Mg3Cd2O4(OH)2 (P-3m1); HSE06; calculated smallest direct gap: 3.49 eV; calculated band gap with SOC: 3.49 eV